Simulation summary

Y₂PdAg (P4/mmm), (110) plane strained biaxially by +2%, remaining dimensions unchanged | PBEsol | lowest Γ-point phonon frequency excluding acoustic modes (imaginary reported as negative) 72.22 cm-1
ordered Mg₀.₅Zn₀.₅S (Pmc2₁) | r²SCAN+D3(BJ)-ATM | lowest Γ-point phonon frequency excluding acoustic modes (imaginary reported as negative) 66.53 cm-1 | mean electronic dielectric constant ε_∞ 4.503 | n_avg (long-wavelength limit, mean over directions) 2.122
Cu2HgSnS4 (I-42m) | MACE-MPA-0 (machine-learned potential) | lowest Γ-point phonon frequency excluding acoustic modes (imaginary reported as negative) 45.84 cm-1
L12 FePd₃, under an applied pressure of 7.5 GPa | MACE-MPA-0 (machine-learned potential) | lowest Γ-point phonon frequency excluding acoustic modes (imaginary reported as negative) 144.6 cm-1
ZnGaAsO (Pca2₁) | r2SCAN | lowest Γ-point phonon frequency excluding acoustic modes (imaginary reported as negative) 71.30 cm-1
Cu2SiSeS3 (P1) | r2SCAN | lowest Γ-point phonon frequency excluding acoustic modes (imaginary reported as negative) 89.56 cm-1
InAl₂BAs₄ (Amm2) | r2SCAN | lowest Γ-point phonon frequency excluding acoustic modes (imaginary reported as negative) 46.28 cm-1 | mean κ_lat (T = 300 K) 14.48 W m-1 K-1 | average lattice thermal conductivity of the isotopically pure crystal at 300 K 14.54 W m-1 K-1
Sr₂HFBr₂ (P4̄m2) | PET-MAD-S 1.6 (machine-learned potential) | lowest Γ-point phonon frequency excluding acoustic modes (imaginary reported as negative) 88.71 cm-1
Ba2Fe2OS2F2 (I4/mmm) | PBEsol | lowest Γ-point phonon frequency excluding acoustic modes (imaginary reported as negative) 52.66 cm-1
DyWO₄ (Cmmm) | PET-OMat-S (machine-learned potential) | lowest Γ-point phonon frequency excluding acoustic modes (imaginary reported as negative) -48.30 cm-1
Sb2SSe2 (R-3m) | PET-OMat-S+D3(BJ) (machine-learned potential) | lowest Γ-point phonon frequency excluding acoustic modes (imaginary reported as negative) 48.93 cm-1
Ca₃LaY₃O₉ (R3) | PBEsol | lowest Γ-point phonon frequency excluding acoustic modes (imaginary reported as negative) 74.24 cm-1 | mean electronic dielectric constant ε_∞ 4.012 | n_avg (long-wavelength limit, mean over directions) 2.003 | n_e − n_o -0.027
AlBP₂ (R3m), under an applied pressure of 6 GPa | r2SCAN | lowest Γ-point phonon frequency excluding acoustic modes (imaginary reported as negative) 137.6 cm-1
InSbV₂O₈ (P2) | PET-MAD-S 1.6 (machine-learned potential) | lowest Γ-point phonon frequency excluding acoustic modes (imaginary reported as negative) 32.98 cm-1
LaCu₂InO₄ (P3̄m1), +3% (0001) biaxial strain | PBEsol | lowest Γ-point phonon frequency excluding acoustic modes (imaginary reported as negative) 27.89 cm-1
ZrWSn₂S₈ (C2/m) | PET-MAD-S 1.6 (machine-learned potential) | lowest Γ-point phonon frequency excluding acoustic modes (imaginary reported as negative) 45.51 cm-1